Calculated properties

Q: What does DFT-r2SCAN give for Sr2PdPt3Ge4 [P-4m2]?
A: The Ge 4p electron count per atom (filled states) is 3.0 and the Ge 4p-band center vs. EF (occupied states) is -3.51 eV.

Task: estimate the DFT-r2SCAN result for MgGaSnS4 [No. 74].
Answer: S 3p electron count per atom (filled states) 4.8 and S 3p-band center vs. EF (occupied states) -3.84 eV

Task: estimate the DFT-r2SCAN result for Na3Sc3ZrSe8 [No. 166].
Answer: Sc 3d electron count per atom (filled states) 1.6, Zr 4d electron count per atom (filled states) 2.6, Se 4p electron count per atom (filled states) 4.8 and mean energy of the filled selenium 4p states measured from the valence band edge -2.16 eV

Q: What does r²SCAN+U give for RbNpO2(NO3)3 [R-3c]?
A: The N 2p electron count per atom (filled states) is 1.8, the mean energy of the filled nitrogen 2p states measured from the valence band edge is -7.75 eV, the O 2p electron count per atom (filled states) is 4.4 and the mean energy of the filled oxygen 2p states measured from the valence band edge is -3.04 eV.

Q: What does DFT-r2SCAN give for Zn2MnN3 [Cmc21]?
A: The Zn 3d electron count per atom (filled states) is 9.9, the mean energy of the filled zinc 3d states measured from the valence band edge is -6.50 eV, the Mn 3d electron count per atom (filled states) is 5.1, the mean energy of the filled manganese 3d states measured from the valence band edge is -4.08 eV, the N 2p electron count per atom (filled states) is 4.5 and the mean energy of the filled nitrogen 2p states measured from the valence band edge is -4.03 eV.

Q: What does DFT-r2SCAN give for LiPa2O5 [No. 15]?
A: The Pa 6d electron count per atom (filled states) is 1.5, the Pa 6d-band center vs. EF (occupied states) is -6.49 eV, the Pa 5f electron count per atom (filled states) is 1.5, the Pa 5f-band center vs. EF (occupied states) is -3.77 eV, the O 2p electron count per atom (filled states) is 4.7 and the O 2p-band center vs. EF (occupied states) is -5.41 eV.

Q: What does DFT-r2SCAN give for Li4PbGeO6 [No. 5]?
A: The Ge 4p electron count per atom (filled states) is 0.9, the mean energy of the filled germanium 4p states measured from the valence band edge is -3.86 eV, the O 2p electron count per atom (filled states) is 5.1 and the mean energy of the filled oxygen 2p states measured from the valence band edge is -1.88 eV.

Q: What does DFT-r2SCAN give for Sc8AsP3Te3 [No. 166]?
A: The Sc 3d electron count per atom (filled states) is 1.9, the Sc 3d-band center vs. EF (occupied states) is -2.60 eV, the As 4s electron count per atom (filled states) is 1.6, the As 4s-band center vs. EF (occupied states) is -11.37 eV, the As 4p electron count per atom (filled states) is 4.1 and the As 4p-band center vs. EF (occupied states) is -3.25 eV.

Task: estimate the r²SCAN+rVV10 result for AgCdAsTe3 [No. 9].
Answer: As 4p electron count per atom (filled states) 3.1, mean energy of the filled arsenic 4p states measured from the valence band edge -3.80 eV, Te 5s electron count per atom (filled states) 1.9, mean energy of the filled tellurium 5s states measured from the valence band edge -11.03 eV, Te 5p electron count per atom (filled states) 4.5 and mean energy of the filled tellurium 5p states measured from the valence band edge -2.56 eV

Task: estimate the r²SCAN+U result for CrTiV2O6 [No. 146].
Answer: Cr 3d electron count per atom (filled states) 4.1, mean energy of the filled chromium 3d states measured from the valence band edge -3.66 eV, Ti 3d electron count per atom (filled states) 2.0, mean energy of the filled titanium 3d states measured from the valence band edge -5.37 eV, V 3d electron count per atom (filled states) 3.2 and mean energy of the filled vanadium 3d states measured from the valence band edge -2.11 eV

Q: What does DFT-r2SCAN give for Ba3Zn3Bi [No. 176]?
A: The Ba 5p electron count per atom (filled states) is 6.0, the Ba 5p-band center vs. EF (occupied states) is -14.39 eV, the Zn 3d electron count per atom (filled states) is 10, the Zn 3d-band center vs. EF (occupied states) is -7.41 eV, the Bi 6s electron count per atom (filled states) is 1.9 and the Bi 6s-band center vs. EF (occupied states) is -10.20 eV.

Q: What does DFT-r2SCAN give for Mg4In3Sn2 [P-1]?
A: The In 5s electron count per atom (filled states) is 1.5, the In 5s-band center vs. EF (occupied states) is -5.15 eV, the In 5p electron count per atom (filled states) is 2.5, the In 5p-band center vs. EF (occupied states) is -3.25 eV, the Sn 5s electron count per atom (filled states) is 1.7 and the Sn 5s-band center vs. EF (occupied states) is -7.05 eV.

Q: What does DFT-r2SCAN give for LaFeAl [No. 12]?
A: The Al 3p electron count per atom (filled states) is 2.2 and the Al 3p-band center vs. EF (occupied states) is -2.05 eV.

Q: What does DFT-r2SCAN give for BaMg2PdZn [P4/mmm]?
A: The Ba 5p electron count per atom (filled states) is 6.0, the Ba 5p-band center vs. EF (occupied states) is -14.21 eV, the Pd 4d electron count per atom (filled states) is 9.7, the Pd 4d-band center vs. EF (occupied states) is -3.42 eV, the Zn 3d electron count per atom (filled states) is 10 and the Zn 3d-band center vs. EF (occupied states) is -6.99 eV.

Task: estimate the r²SCAN+rVV10 result for Ba2CdTe3 [No. 62].
Answer: Te 5p electron count per atom (filled states) 5.3 and mean energy of the filled tellurium 5p states measured from the valence band edge -1.48 eV

Q: What does r²SCAN+rVV10 give for Cs2Hg2GeI4 [No. 139]?
A: The Ge 4p electron count per atom (filled states) is 2.2, the I 5p electron count per atom (filled states) is 5.5 and the mean energy of the filled iodine 5p states measured from the valence band edge is -2.11 eV.